Simulation summary

trigonal Ti-V-W compound Ti₂V₅W₅ (P3m1) was studied in r²SCAN, where its unit-cell volume equals 179.5 Å³ and its number of atoms in the cell equals 12.
Within r²SCAN, orthorhombic scandium cobalt boride (Sc₃CoB₇) (Cmcm) is found to have a cell volume (44 atoms) of 426.4 Å³.
Within r²SCAN, rhombohedral Sc-V-Co compound Sc₂VCo₃ (R3̄m) is found to have a unit-cell volume (hexagonal axes) of 247.3 Å³ and a number of formula units Z of 3.
Within PBEsol, monoclinic platinum sulfide (Pt₅S₄) (P2₁/c) is found to have a unit cell volume of 296.3 Å³ and a number of atoms in the cell of 18.
LuAuO (P4/nmm) was studied in MS0, where its cell volume (6 atoms) equals 100.8 Å³ and its volume per atom equals 16.79 Å³.
Within r2SCAN+rVV10, trigonal rubidium titanium chloride (RbTi₆Cl₇) (P3) is found to have a unit cell volume of 308.6 Å³, a number of atoms in the cell of 14 and a volume per atom of 22.04 Å³.
Within PBEsol, orthorhombic Ta-Ru-Ir-Cu compound TaRuIrCu (Pmmm) is found to have a cell volume V (Z = 1) of 55.89 Å³ and a volume per atom of 13.97 Å³.
Within LDA, rhombohedral GeSiO₃ (R3̄) is found to have a cell volume V (hexagonal axes) of 348.1 Å³ and a number of atoms in the cell of 30.
orthorhombic yttrium oxide (YO₃) (Cmcm) was studied in BLYP, where its volume of the unit cell equals 195.3 Å³, its number of formula units Z equals 4 and its volume per atom equals 12.21 Å³.
Within r2SCAN+SOC, rhombohedral Nb-W compound Nb₂W₅ (R3̄m) is found to have a unit cell volume (hexagonal axes) of 344.9 Å³ and a number of atoms in the cell of 21.
Within r²SCAN, orthorhombic zirconium chromium germanide (ZrCrGe₂) (Pbam) is found to have a cell volume V of 795.8 Å³ and a number of formula units Z of 12.
monoclinic Hf₂SeSTe₂ (C2/m) was studied in r2SCAN+D3(BJ), where its volume of the conventional unit cell equals 658.0 Å³ and its number of atoms in the cell equals 24.
K2PdBr5 (P4/mmm) was studied in r2SCAN+rVV10, where its unit cell volume equals 505.6 Å³ and its number of formula units Z equals 2.
Within r²SCAN, hexagonal scandium molybdenum carbide (Sc₄Mo₅C₉) (P6₃/mmc) is found to have a cell volume of 395.6 Å³ and a number of atoms in the cell of 36.
Within revPBE, half-Heusler YNiBi is found to have a cell volume V of 275.4 Å³ and a number of formula units Z of 4.
Within r2SCAN+rVV10, trigonal yttrium bismuth selenide (Y₃BiSe₂) (P3̄m1) is found to have a volume of the conventional unit cell of 155.8 Å³ and a number of formula units Z of 1.
trigonal barium magnesium copper arsenide (Ba₃Mg₂Cu₂As₄) (P3̄m1) was studied in PBE0, where its cell volume (Z = 1) equals 285.0 Å³.
rhombohedral cadmium nickel silicide (Cd₂Ni₃Si) (R3̄m) was studied in PBEsol, where its unit cell volume (hexagonal axes) equals 240.2 Å³, its number of atoms in the cell equals 18 and its volume per atom equals 13.34 Å³.
magnesium metasilicate ilmenite was studied in SevenNet-0 (machine-learned potential), where its volume of the unit cell (hexagonal axes, Z = 6) equals 272.3 Å³.
monoclinic cesium bismuth telluride (C2/m) was studied in RPBE (remark: it relaxed far from the starting structure), where its unit cell volume (Z = 8) equals 3679 Å³.
tetragonal Fe-Co-Ni compound Fe₂CoNi (P4/mmm) was studied in PET-OMat-S (machine-learned potential), where its unit cell volume (4 atoms) equals 45.80 Å³ and its volume per atom equals 11.45 Å³.
trigonal strontium vanadium manganese oxide (Sr₅V₃Mn₂O₁₅) (P3̄m1) was studied in PBE+U, where its unit cell volume (Z = 1) equals 316.0 Å³ and its volume per atom equals 12.64 Å³.
rhombohedral AuBiAsCl (R3m) was studied in SevenNet-0+D3(BJ) (machine-learned potential), where its unit cell volume (hexagonal axes) equals 348.5 Å³ and its number of formula units Z equals 3.
Ta5P3 (Pnma) was studied in r²SCAN, where its unit cell volume (64 atoms) equals 992.6 Å³ and its volume per atom equals 15.51 Å³.